First-principles data

ordered Cd₀.₅Zn₀.₅S₀.₅Se₀.₅ [#160] | Stillinger-Weber (force field) | volume of the conventional unit cell (hexagonal axes, 12 atoms) 283.2 Å³ | volume per atom 23.60 Å³
scandium orthotantalate [#15] | DFT-PBE | volume of the conventional unit cell 271.5 Å³ | number of atoms in the cell 24 | volume per atom 11.31 Å³
Cu₂Ti [#63] | DFT-r2SCAN | volume of the conventional unit cell (Z = 4) 156.7 Å³
CuAlCo₂ [#187] | EAM (force field) | volume of the conventional unit cell (Z = 1) 49.19 Å³